[r²SCAN] O14 P5 Y1 (space group C2/c, No. 15): bandgap pressure coefficient α_P = 67.6 meV/GPa, theoretical band-gap deformation potential dE_g/d ln V = -4.10 eV, theoretical dE_g^dir/d ln V = -4.19 eV, bulk modulus = 60.6 GPa
[r2SCAN+rVV10] Bi1 Br4 La3 O4 (space group Pmm2, No. 25): bandgap pressure coefficient α_P = 9.7 meV/GPa, theoretical band-gap deformation potential dE_g/d ln V = -0.40 eV, theoretical dE_g^dir/d ln V = -0.22 eV, bulk modulus = 41.0 GPa
[r2SCAN+rVV10] Rb2S2 (space group Immm): bandgap pressure coefficient α_P = 22.3 meV/GPa, theoretical band-gap deformation potential dE_g/d ln V = -0.38 eV, theoretical dE_g^dir/d ln V = -0.64 eV, bulk modulus = 17.1 GPa
[r2SCAN+rVV10] Y2GeCl2 (space group P-3m1): bandgap pressure coefficient α_P = -65.9 meV/GPa, theoretical band-gap deformation potential dE_g/d ln V = 1.78 eV, theoretical dE_g^dir/d ln V = 1.41 eV, bulk modulus = 27.0 GPa
[r²SCAN] Al1 Ba1 F6 In1 (space group P3m1, No. 156): bandgap pressure coefficient α_P = 46.9 meV/GPa, theoretical band-gap deformation potential dE_g/d ln V = -2.15 eV, theoretical dE_g^dir/d ln V = -0.48 eV, bulk modulus = 45.7 GPa
[r²SCAN] Mn1 N3 Zn2 (space group Cmc2₁, No. 36): bandgap pressure coefficient α_P = -2.6 meV/GPa, theoretical band-gap deformation potential dE_g/d ln V = 0.46 eV, theoretical dE_g^dir/d ln V = 0.33 eV, volume scaling exponent of the magnetic moment = 0.59, bulk modulus = 173 GPa
[r2SCAN+rVV10] B2 CsCl: bandgap pressure coefficient α_P = -50.5 meV/GPa, theoretical band-gap deformation potential dE_g/d ln V = 1.07 eV, theoretical dE_g^dir/d ln V = 1.07 eV, bulk modulus = 21.2 GPa [measured: bulk modulus 17.3 GPa (CsCl structure, 300 K)]
[r²SCAN] H7 Na5 O18 Se4 (space group P-1, No. 2): bandgap pressure coefficient α_P = 21.7 meV/GPa, theoretical band-gap deformation potential dE_g/d ln V = -0.75 eV, theoretical dE_g^dir/d ln V = -0.65 eV, bulk modulus = 34.4 GPa
[r²SCAN] Cd4 O1 S3 (space group Pmn2₁, No. 31): bandgap pressure coefficient α_P = 25.3 meV/GPa, theoretical band-gap deformation potential dE_g/d ln V = -1.76 eV, theoretical dE_g^dir/d ln V = -1.76 eV, bulk modulus = 69.6 GPa
[r²SCAN] O4 Sn1 Ti1 (space group I4₁md, No. 109): bandgap pressure coefficient α_P = 9.5 meV/GPa, theoretical band-gap deformation potential dE_g/d ln V = -2.04 eV, theoretical dE_g^dir/d ln V = -2.04 eV, bulk modulus = 215 GPa
[r²SCAN] Li3PaSe4 (space group P2/c): bandgap pressure coefficient α_P = -5.8 meV/GPa, theoretical band-gap deformation potential dE_g/d ln V = 0.20 eV, theoretical dE_g^dir/d ln V = 0.61 eV, bulk modulus = 34.5 GPa
[r2SCAN+rVV10] Au2 S3 Si1 (space group Cmc2₁, No. 36): bandgap pressure coefficient α_P = -207 meV/GPa, theoretical band-gap deformation potential dE_g/d ln V = 4.59 eV, theoretical dE_g^dir/d ln V = 3.13 eV, bulk modulus = 22.2 GPa